First-principles data

We ran r2SCAN meta-GGA on magnesium hexafluorogermanate in R-3 and found that its conduction-band Fröhlich electron–phonon coupling constant is 3.45, its electron-polaron binding energy E_b is 231 meV, its m*_pol (electron) is 1.4 m_0 and its mean polar LO phonon energy is 64 meV.

When indium(II) sulfide in P-6m2 is calculated with r2SCAN+rVV10 and r2SCAN, the conduction-band Fröhlich electron–phonon coupling constant is 0.363, the electron-polaron binding energy E_b is 14 meV, the m*_pol (electron) is 0.19 m_0, the hole polaron coupling constant (Froehlich alpha) is 0.713, the E_b (hole polaron) is 27 meV and the effective mass of the hole polaron is 0.45 m_0.

When Bi6TeO12 in R-3 is calculated with r2SCAN meta-GGA, the conduction-band Fröhlich electron–phonon coupling constant is 2.70, the electron-polaron binding energy E_b is 147 meV, the m*_pol (electron) is 2.3 m_0, the hole polaron coupling constant (Froehlich alpha) is 3.32, the E_b (hole polaron) is 183 meV and the mean polar LO phonon energy is 53 meV.

We ran r2SCAN meta-GGA on AgBiS2 in R-3m and found that its conduction-band Fröhlich electron–phonon coupling constant is 0.749, its electron-polaron binding energy E_b is 19 meV, its m*_pol (electron) is 0.32 m_0, its hole polaron coupling constant (Froehlich alpha) is 0.801, its E_b (hole polaron) is 21 meV and its effective mass of the hole polaron is 0.36 m_0.

We ran r2SCAN meta-GGA on Y2MgS4 in Cmc2_1 and found that its conduction-band Fröhlich electron–phonon coupling constant is 1.47, its electron-polaron binding energy E_b is 61 meV, its m*_pol (electron) is 0.68 m_0, its hole polaron coupling constant (Froehlich alpha) is 1.82, its E_b (hole polaron) is 77 meV and its effective mass of the hole polaron is 1.1 m_0.

We ran r2SCAN meta-GGA on tellurium(VI) oxide in Pnna and found that its conduction-band Fröhlich electron–phonon coupling constant is 1.39, its electron-polaron binding energy E_b is 102 meV, its m*_pol (electron) is 0.57 m_0, its hole polaron coupling constant (Froehlich alpha) is 3.76, its E_b (hole polaron) is 284 meV and its effective mass of the hole polaron is 8.4 m_0.

We ran r2SCAN+rVV10 and r2SCAN on TaIrSe4 in Cm and found that its conduction-band Fröhlich electron–phonon coupling constant is 0.352, its electron-polaron binding energy E_b is 6.8 meV, its m*_pol (electron) is 0.57 m_0, its hole polaron coupling constant (Froehlich alpha) is 0.542, its E_b (hole polaron) is 11 meV and its effective mass of the hole polaron is 1.3 m_0.

When CdP2 in I4122 is calculated with r2SCAN meta-GGA, the conduction-band Fröhlich electron–phonon coupling constant is 0.469, the electron-polaron binding energy E_b is 9.7 meV, the m*_pol (electron) is 0.35 m_0, the hole polaron coupling constant (Froehlich alpha) is 0.525, the E_b (hole polaron) is 11 meV and the effective mass of the hole polaron is 0.58 m_0.

We ran r2SCAN meta-GGA on half-Heusler HfPtSn and found that its conduction-band Fröhlich electron–phonon coupling constant is 0.317, its electron-polaron binding energy E_b is 7.2 meV, its m*_pol (electron) is 0.80 m_0, its hole polaron coupling constant (Froehlich alpha) is 0.314, its E_b (hole polaron) is 7.2 meV and its effective mass of the hole polaron is 0.75 m_0.

When KNa3WO5 in C2/m is calculated with r2SCAN meta-GGA, the conduction-band Fröhlich electron–phonon coupling constant is 9.49, the hole polaron coupling constant (Froehlich alpha) is 12.1 and the mean polar LO phonon energy is 48 meV.

When Sr4MgSi2N6 in Fddd is calculated with r2SCAN meta-GGA, the conduction-band Fröhlich electron–phonon coupling constant is 1.71, the electron-polaron binding energy E_b is 83 meV, the m*_pol (electron) is 0.52 m_0, the hole polaron coupling constant (Froehlich alpha) is 4.35, the E_b (hole polaron) is 219 meV and the mean polar LO phonon energy is 47 meV.

We ran r2SCAN meta-GGA on NdBi2O4Cl in P4/mmm and found that its conduction-band Fröhlich electron–phonon coupling constant is 1.59, its electron-polaron binding energy E_b is 73 meV, its m*_pol (electron) is 0.40 m_0, its hole polaron coupling constant (Froehlich alpha) is 3.27, its E_b (hole polaron) is 154 meV and its effective mass of the hole polaron is 2.6 m_0.